Simulation summary

1. MnLaO4 (I41/amd): r2SCAN+U total magnetic moment per atom 0.00 Bohr magnetons per atom
2. Cu2As/GaN (0001) Schottky junction: r2SCAN with HSE06 band edges (remark: this method failed its lab check) n-type Schottky barrier height 0.82 eV, p-type Schottky barrier height 2.33 eV
3. P63/mmc Ru(10-10) on Fm-3m BaF2(111), fit 2: r2SCAN+rVV10 shortest distance across the interface 2.24 angstrom, interface dipole (ID) 1.66 eV
4. CsGeSbBr6 (P312), lattice fixed to that of CsSnSbBr6: r2SCAN meta-GGA wavenumber of the lowest-lying optical phonon at the Brillouin zone centre (negative if imaginary) -81.60 cm-1, average ε_∞ 3.537, n_∞ (orientational average) 1.881